DFT results

crystal  space group  system  method  remark  result
ordered Hg₀.₅Zn₀.₅Se  No. 8  -  r²SCAN+SOC  The undoped crystal's own electrons and holes change the coefficient by 10 μV/K or more up to 10¹⁸ per cm³ at 600 K and up to 10¹⁹ at 900 K, and the second set's often at heavier doping and lower temperature too. Those values, of which some even have their sign reversed, hang on the gap, and on giving electrons and holes the same relaxation time. r2SCAN usually makes a gap too narrow. HSE06 gives these bands a gap of 0.84 eV  undoped Seebeck coefficient (third, 300 K) -491 μV/K; undoped Seebeck coefficient (third, 600 K) -250 μV/K; undoped Seebeck coefficient (third, 900 K) -174 μV/K
W₂VNb  No. 225  -  DFT (LDA)  without LO-TO splitting  highest zone-center phonon 279 cm-1
ordered Cs₀.₅Rb₁.₅OsO₄  No. 164  -  DFT (r2SCAN)  -  distance to the next valence band of its spin 0.00 eV
AgInS2  Pna21  In on Ag's site, in the growth that favours it most  r²SCAN with HSE06 band edges  -  formation energy with Fermi level at valence band top (charge +2) -1.29 eV; formation energy with Fermi level at valence band top (charge 0) 1.58 eV
PdRhGe₂  No. 11  -  DFT (r2SCAN)  -  bulk modulus 155 GPa
GaSiTe₃  No. 162  -  r²SCAN+rVV10  without LO-TO splitting  highest zone-center phonon 488 cm-1
Ta₂AlScO₈  No. 10  -  hybrid DFT (HSE06)  -  formation energy -3.2 eV/atom
Gd₁₀S₁₉  No. 86  -  hybrid DFT (HSE06)  -  calculated least direct gap 1.24 eV
ZrPbF₆  No. 67  electrons  HSE06+SOC  -  highest power factor over relaxation time (300 K) 20 ×10¹⁰ W/(m K² s); highest power factor over relaxation time (600 K) 31 ×10¹⁰ W/(m K² s); highest power factor over relaxation time (900 K) 36 ×10¹⁰ W/(m K² s)
NiIr₄ (101̄1)  No. 166  7.0 Å thin film  DFT (r2SCAN)  -  density of states within about 0.2 eV of the Fermi level 1.355 states/eV per atom
NbGe₂  No. 139  -  DFT (LDA)  -  volume 16 Å³/atom
AuPd₈Sb₂  No. 12  -  DFT (r2SCAN)  -  states at the Fermi level per eV per atom of its element (Pd 4d) 0.37; states at the Fermi level per eV per atom of its element (Au 5d) 0.18; states at the Fermi level per eV per atom of its element (Sb 5s) 0.16; states at the Fermi level per eV per atom of its element (Sb 5p) 0.46